Computed values

According to r²SCAN, Y3PtO [Cmcm, no. 63] has an imaginary part of the interband dielectric function at 3 eV of 5.2 and an imaginary part of the interband dielectric function at 5 eV of 6.8.
At the GGA-PBEsol level, Sc3CuIn2Al3 [P-62m, no. 189] shows an intrinsic resistivity at 300 K of 38.0 μΩ cm.
According to r2SCAN+rVV10, C12H12FeN10O2 [P21/c] has an energy above hull (E_hull) of 229 meV atom⁻¹, a cohesive energy of 4.94 eV atom⁻¹ and a mass per unit volume of 1.90 g/cm^3.
At the r²SCAN level, CaPd6Sn6 [Immm] shows an EFG tensor eigenvalue Vzz for Ca of -1.48 ×10²¹ V/m², an EFG asymmetry parameter η at the Ca site of 0.16, an unsigned quadrupole coupling constant (QCC) of Ca of 1.46 MHz and a highest NQR transition frequency for Ca of 0.311 MHz.
According to RPA@r2SCAN, Ta5W3 [Im-3m, no. 229] has a formation energy per atom of -0.05 eV atom⁻¹.
At the HSE06 with r2SCAN's spin-orbit shift level, a BN/PbI2 heterobilayer shows a calculated Eg(PbI2) of 2.54 eV and a calculated Eg(BN) of 5.65 eV.
At the PET-MAD-S 1.6 (machine-learned potential) level, TaW7 [Immm, no. 71] shows a GH of 115.9 GPa, an isotropic Young's modulus in the Voigt–Reuss–Hill (VRH) scheme of 296.0 GPa, a polycrystalline Poisson's ratio ν (Hill average) of 0.278, a longitudinal wave speed cL in a polycrystal of 4.467 km s⁻¹, an isotropic aggregate VS of 2.479 km s⁻¹ and a θD^el of 325.2 K.
According to r2SCAN+rVV10, the (011) surface of CuC5N2H5I [P-1] (ending in H over H and H, from the bulk band edges) has a surface electron affinity of 3.75 eV.
According to r²SCAN, CdBeS2 [I-42d, no. 122] (remark: signs depend on the cell's orientation) has a piezoelectric coefficient d14 of 3.6 pC/N and a piezoelectric coefficient d36 of 3.8 pC/N.
At the rev-vdW-DF2 level, Re2C [P63/mmc, no. 194] shows an elastic stiffness c33 of 955 GPa, an elastic stiffness c44 of 257 GPa and an elastic stiffness c66 of 253 GPa.
According to r2SCAN+U, Sr7CaMn3Ti5O24 [Cm] has an a-axis electron effective mass of 0.35 m_e and a me* along b of 0.37 m_e.
According to r2SCAN+SOC, Mg2Ru2P [P4/mbm, no. 127] has a V/N of 15.6 Å³ per atom.
According to HSE, ordered Ga0.25Al0.75P0.5As0.5 [Amm2, no. 38] (-0.8% biaxial strain in the (010) plane) has an a-axis lattice constant of 3.914 angstrom, a unit-cell parameter b of 7.924 angstrom, a unit-cell parameter c of 11.06 angstrom, a mass per unit volume of 3.510 g/cm^3, a mean NN distance of 2.390 angstrom and a shortest bond length from Ga to its first coordination sphere of 2.379 angstrom.
At the r²SCAN level, MnPS3 [P21/c, no. 14] shows a conduction-band effective mass of 2.00 m_e.
According to r2SCAN+rVV10, DyRu2Si2 [I4/mmm, no. 139] (partner: Cu(001)) has a DFT (r2SCAN+rVV10) work of adhesion to the copper (001) surface of 2.97 J/m2.
At the r²SCAN level, NbCoB2 [Pnma, no. 62] shows an EFG tensor eigenvalue Vzz for Nb of -3.88 ×10²¹ V/m², an EFG asymmetry parameter η at the Nb site of 0.26, an unsigned quadrupole coupling constant (QCC) of Nb of 30.0 MHz, a highest NQR transition frequency for Nb of 4.97 MHz, an EFG tensor eigenvalue Vzz for Co of 5.34 ×10²¹ V/m² and an EFG asymmetry parameter η at the Co site of 0.66.
According to r²SCAN, ordered Hf0.5Ti0.5Rh [Fm-3m, no. 225] has an unscreened Drude ħω_p of 6.10 eV, a lowest bulk plasmon energy of 12.15 eV, a plasmonic figure of merit −ε′/ε″ at 633 nm of 0.04, a solar absorptance αs (opaque) of 41 %, a visible light transmittance of a 10 nm film of 47 % and an average interband contribution to Im(ε) in the 800–2500 nm range of 20.
According to r2SCAN with HSE06 band edges, Sn in contact with Ge(100) has a barrier height ΦBn of 0.676 eV and a barrier height ΦBp of -0.0238 eV.
According to r²SCAN, CuSbTe2 [Pnma] has a calculated bandgap energy of 0.50 eV.
According to r²SCAN, Ba2BiNbO6 [C2/m, no. 12] (-0.8% uniaxial strain along [001]) has an a-axis lattice constant of 10.45 angstrom, a unit-cell parameter b of 6.067 angstrom, a unit-cell parameter c of 6.062 angstrom, a mass per unit volume of 7.099 g/cm^3, a mean NN distance of 2.169 angstrom and a shortest bond length from Ba to its first coordination sphere of 2.688 angstrom.
According to SevenNet-l3i5 (machine-learned potential), Ta5Mn [Cmmm, no. 65] (-1.5% biaxial strain in the (001) plane) has a ΔE vs. the undeformed cell of 3.918 meV atom⁻¹ and a ⟨σ∥⟩ (tension positive) of -2.392 GPa.
At the HSE level, SrMnO2Br [Cmcm] shows a calculated bandgap energy of 4.88 eV.
At the r²SCAN level, FeRhSb6 [C2/m, no. 12] shows a Fe 3d projected DOS at the Fermi level (states/eV per Fe atom) of 0.12, a Rh 4d projected DOS at the Fermi level (states/eV per Rh atom) of 0.029, a Sb 5s projected DOS at the Fermi level (states/eV per Sb atom) of 0.005 and a Sb 5p projected DOS at the Fermi level (states/eV per Sb atom) of 0.032.
At the r²SCAN level, CsLiGeF6 [P312, no. 149] shows a calculated bandgap energy of 7.17 eV.
According to r²SCAN, LaNi2GeAs [P4/nmm] has an intraband plasma frequency of 4.36 eV, a √⟨v_F²⟩ of 5.08 ×10⁵ m/s, a product of resistivity and mean free path of 13.7 ×10⁻¹⁶ Ω m², a minimum plasma frequency of 3.62 eV, a maximum plasma frequency of 4.68 eV and a ρλ along the most favorable axis of 11.6 ×10⁻¹⁶ Ω m².
At the r²SCAN level, RhInGa2 [Cmcm] shows a shear modulus of 45.3 GPa, a Young's modulus E of 119 GPa, a Poisson ratio of 0.31, a mass per unit volume of 8.58 g/cm^3, a bulk modulus of 104 GPa and a universal elastic anisotropy (AU) of 1.7.
According to r²SCAN, C16 Zr2Ni [I4/mcm, no. 140] has a Zr 4d projected DOS at the Fermi level (states/eV per Zr atom) of 0.98 and a Ni 3d projected DOS at the Fermi level (states/eV per Ni atom) of 0.37.
According to r2SCAN+rVV10, Al3Sc(111) bonded to orthorhombic perovskite-structured SrHfO3(001) has a vertical distance across the interface of 1.58 angstrom.
According to r2SCAN+rVV10, Na2Ag2HfTe4 [C2/m, no. 12] has a N(EF) including spin-orbit coupling of 0.04 per eV per atom.
At the r2SCAN+U level, Mn3Sn(PO4)4 [Pm, no. 6] shows a net spin moment of 0.00 Bohr magnetons per atom.
At the r²SCAN level, Sr2Ga3Si [P-6m2, no. 187] shows a reflectance at a wavelength of 450 nm of 49 %, a reflectance at a wavelength of 550 nm of 35 %, a reflectance at a wavelength of 633 nm of 34 % and a reflectance at a wavelength of 650 nm of 33 %.
At the r2SCAN+rVV10 with HSE06 band edges level, a F-for-Te substitution in BiSb3Te6 [Cm, no. 8] (site 2a at 0.41 0 0.8, in the growth that favours it most) (remark: further charges may be stable) shows a formation energy with the Fermi level at midgap of 1.38 eV.